1. Mg3NiPd12 [P4/mmm, #123]: DFT-r2SCAN d ln M/d ln V 2.14, bulk modulus under hydrostatic loading 151 GPa
2. calcite lutetium borate [R-3c, #167]: DFT-r2SCAN formation energy relative to the convex hull 13 meV/atom, cohesive energy 7.13 eV atom⁻¹, density ρ 6.89 g/cm3 [experiment: LuBO3 (phase not stated): density 6.9 g/cm³]
3. ErCuSn(21-30) slab [P6_3/mmc, #194], a half-occupied layer of Er termination above CuSn: DFT-r2SCAN E_vac − EF 3.59 eV
4. Ba2MgAl3Ge4 [P-4m2, #115]: DFT-r2SCAN principal component of the electric field gradient at the barium site 2.38 ×10²¹ V/m², ηQ(Ba) 0.36, unsigned quadrupole coupling constant (QCC) of Ba 13.6 MHz, maximum barium nuclear quadrupole resonance (NQR) frequency 6.94 MHz, principal component of the electric field gradient at the magnesium site 0.00 ×10²¹ V/m²
5. LaTaO4 (lanthanum tantalate) [Cmc2_1, #36], Eu_{La}: DFT-HSE06 (remark: The perfect crystal gains by a distortion that a defect or a carrier set off in another calculation, so it is probably unstable at 0 K, and these numbers are for the undistorted form) ZPL energy for hole capture by the -1 charge state 3.72 eV, lattice reorganization energy λ (h⁺ capture, initial q = -1) 1.11 eV, mean phonon energy Eph for capture of a hole by the -1 charge state 54 meV, lower-bound Huang-Rhys factor for capture of a hole by the defect with charge -1 20.5, classical activation energy for non-radiative capture of a hole by the defect with charge -1 1.52 eV, PL band maximum ħω_max for radiative capture of a VBM hole in charge state -1 2.60 eV
6. YRu2Zn2B [P4/mmm, #123]: DFT-r2SCAN Y-4d N(EF) per eV per Y atom 0.51, Ru-4d N(EF) per eV per Ru atom 0.73, Zn-3d N(EF) per eV per Zn atom 0.017, B-2p N(EF) per eV per B atom 0.12
7. GeSi11C12 [Pmc2_1, #26]: r2SCAN+rVV10 cell volume per atom 10.4 Å3/atom
8. Co2As2O5 [P-1, #2]: r2SCAN+U formation energy relative to the convex hull 0.0 meV/atom, density ρ 4.76 g/cm3
9. Mo-terminated MoB2(0001)/NiAl(110) interface: r2SCAN+rVV10 work of interfacial separation per unit area 4.13 J/m^2, work of adhesion (lesser of the work of separation and twice the metal surface energy) 4.00 J/m^2, contact angle 0 degrees, film–substrate separation 2.20 Å
10. Ti3WIr2 [Cmmm, #65]: DFT-r2SCAN DOS(EF) 0.34 per eV per atom
11. KNaLiAsS4 [I-4]: DFT-HSE06 cell volume per atom 24.2 Å3/atom
12. HfZrCuSi4 [Cmcm], (010) surface, ending in Si over Hf: DFT-r2SCAN Si surface-atom displacement along the outward normal, referenced to the slab center -0.25 Å
13. Ni2Pd8Al [C2/m]: DFT-r2SCAN local magnetic moment on Ni 1.14 Bohr magnetons
14. ordered LaMg0.5Zn1.5 [P-3m1, #164]: DFT-r2SCAN La 5d orbital occupancy per atom 3.1, centre of gravity of the occupied La 5d states with respect to the Fermi energy -1.73 eV, La 4f orbital occupancy per atom 0.2, centre of gravity of the occupied La 4f states with respect to the Fermi energy -1.01 eV, Zn 3d orbital occupancy per atom 9.9, centre of gravity of the occupied Zn 3d states with respect to the Fermi energy -7.27 eV
15. Eu2H3I [P-3m1, #164]: DFT-PBEsol Hill shear modulus 27.07 GPa, E_VRH 67.06 GPa, single-crystal elastic constant C11 87.35 GPa, single-crystal elastic constant C12 26.16 GPa, single-crystal elastic constant C13 20.88 GPa, single-crystal elastic constant C33 76.26 GPa
16. C24H22Cu2I2N4 [P-1]: r2SCAN+rVV10 shifted to the HSE06 gap n(589 nm) nearly ⊥ bc 1.77, index of refraction at 589 nm along a principal axis tilted 54° from b 1.92, refractive index at 589 nm at 31° to the c axis 2.06